Calculations on p-type carriers in BaCdPF [P4/nmm, tetragonal] with HSE06+SOC yield a Seebeck coefficient S at T = 900 K and doping concentration 1e+18 cm⁻³ of 701 uV/K, a Seebeck coefficient S at T = 900 K and doping concentration 1e+19 cm⁻³ of 502 uV/K, a Seebeck coefficient S at T = 900 K and doping concentration 1e+20 cm⁻³ of 305 uV/K and a Seebeck coefficient S at T = 900 K and doping concentration 1e+21 cm⁻³ of 111 uV/K.
With r²SCAN+SOC, we obtain for p-type carriers in BiAsSe3 [P21/m, monoclinic] (remark: The undoped crystal's own electrons and holes change the coefficient by 10 μV/K or more up to 10¹⁸ per cm³ at 300 K, up to 10¹⁹ at 600 K and up to 10²⁰ at 900 K, and the second set's often at heavier doping and lower temperature too. Those values hang on the gap, and on giving electrons and holes the same relaxation time. r2SCAN usually makes a gap too narrow. HSE06 gives these bands a gap of 0.30 eV) a Seebeck coefficient S at T = 900 K and doping concentration 1e+19 cm⁻³ of 61 uV/K, a Seebeck coefficient S at T = 900 K and doping concentration 1e+20 cm⁻³ of 181 uV/K and a Seebeck coefficient S at T = 900 K and doping concentration 1e+21 cm⁻³ of 101 uV/K.